{"compound": "FeTi₂Ga₂", "space_group": "P4/mbm", "system": "+3% biaxial strain in the (001) plane, other dimensions held", "method": "PBEsol+DMFT", "Sommerfeld parameter γ [mJ/(mol K²)]": 23.925}
{"compound": "Zr₃Ti₃Ge₂P", "space_group": "P6̄2m", "method": "PBEsol+DMFT", "Sommerfeld parameter γ [mJ/(mol K²)]": 6.831}
{"compound": "HfWMn₄", "space_group": "F4̄3m", "system": "+4.5% uniaxial strain along [111], other dimensions held", "method": "PBEsol+DMFT", "Sommerfeld parameter γ [mJ/(mol K²)]": 45.684}
{"compound": "NbAsS", "space_group": "Immm", "system": "-1.5% uniaxial strain along [001]", "method": "PBEsol+DMFT", "Sommerfeld parameter γ [mJ/(mol K²)]": 6.147}